Compound; Space group; Method; ħω_p [eV]; v_F,rms [×10⁵ m/s]; Product of resistivity and mean free path [×10⁻¹⁶ Ω m²]; Plasma frequency along the direction where it is lowest [eV]; Largest principal value of ω_p [eV]; Resistivity scaling figure of merit ρλ for the best axis [×10⁻¹⁶ Ω m²]
Pd8SnTe2; Cm; DFT-r2SCAN; 3.33; 4.56; 21.4; 2.49; 3.98; 15.3